Calculations on PbO (lead(II) oxide) [#146] with r2SCAN meta-GGA yield a net moment per formula unit of 0.00 μB.

With DFT-LDA, we obtain for Ge1 La1 Rh1 [#62] a net moment per formula unit of 0.00 μB.